Simulation summary

CdSbSc2Ti2 (I4mm)
functional: r2SCAN+SOC
remark: another spin order may be lower
net magnetic moment: 3.7 μB per formula unit

ScSe2Y (P63/mmc)
functional: DFT-r2SCAN
remark: the magnetic order is undecided
net magnetic moment: 0.8 μB per formula unit

Ge3ZnZr5 (P63/mcm)
functional: DFT (LDA)
net magnetic moment: 0.00 μB per formula unit

AsMnSe3 (C2/m)
functional: rev-vdW-DF2
net magnetic moment: 0.00 μB per formula unit

In3Sc10Te3 (P-62m)
functional: r2SCAN+rVV10
net magnetic moment: 0.00 μB per formula unit

AlGePo (R-3m)
functional: DFT-r2SCAN
net magnetic moment: 0.00 μB per formula unit

Fe4PdZr (F-43m)
functional: OFR2
net magnetic moment: 8.47 μB per formula unit

Ag2Ba2HfSe5 (C2/m)
functional: r2SCAN+rVV10
net magnetic moment: 0.00 μB per formula unit